Computed values

Compound	Space group	Method	Result
Zr2ZnAl3	P6_3/mmc	r2SCAN	shortest Al–Al bond length 2.59 Å; shortest Zn–Al distance 2.65 Å; shortest Zr–Al distance 3.07 Å
theta-CuGa2	P4/mmm	r2SCAN	shortest Ga–Ga bond length 2.49 Å; shortest Cu–Ga distance 2.57 Å
BaSrCa2Rh	P4/mmm	r2SCAN	shortest Ca–Rh distance 2.87 Å; shortest Sr–Rh distance 2.98 Å; shortest Ba–Sr distance 4.06 Å
Ag5ScF8	I-4	r2SCAN	shortest Sc–F distance 2.10 Å; shortest Ag–F distance 2.35 Å
Tl2MoO4	C2	r2SCAN	shortest Mo–O distance 1.77 Å; shortest Tl–O distance 2.53 Å
Cs3K2IrO6	C2/m	r2SCAN	shortest Ir–O distance 1.92 Å; shortest K–O distance 2.74 Å; shortest Cs–O distance 2.84 Å
Sc4As2PSe	P2/m	r2SCAN	shortest Sc–As distance 2.68 Å; shortest Sc–P distance 2.68 Å; shortest Sc–Se distance 2.75 Å
CsCuZn2Cl6	C2/c	r2SCAN+rVV10	shortest Cu–Cl distance 2.17 Å; shortest Zn–Cl distance 2.20 Å; shortest Cs–Cl distance 3.50 Å
La8Ga2Si	C2/m	r2SCAN	shortest La–Si distance 3.09 Å; shortest La–Ga distance 3.21 Å
Ba6PtSb2N	P2_1/c	r2SCAN+rVV10	shortest Ba–N distance 2.74 Å; shortest Ba–Pt distance 3.07 Å; shortest Ba–Sb distance 3.47 Å
Y3GeSe2	Immm	r2SCAN	shortest Y–Ge distance 2.84 Å; shortest Y–Se distance 2.90 Å
Mg3Cu2Al	Fd-3m	r2SCAN	shortest Cu–Al distance 2.51 Å; shortest Mg–Cu distance 2.80 Å
CsTlGeSeS2	C2/m	r2SCAN+rVV10	shortest Ge–S distance 2.18 Å; shortest Ge–Se distance 2.30 Å; shortest Tl–S distance 2.96 Å; shortest Cs–S distance 3.53 Å
CoGeF6	R-3	r2SCAN+U	shortest Ge–F distance 1.80 Å; shortest Co–F distance 2.04 Å
ZnMnF6	R-3	r2SCAN+U	shortest Mn–F distance 1.81 Å; shortest Zn–F distance 2.01 Å
LaMgAgGa	F-43m	r2SCAN	shortest La–Ag distance 3.10 Å; shortest La–Ga distance 3.10 Å; shortest Mg–Ag distance 3.10 Å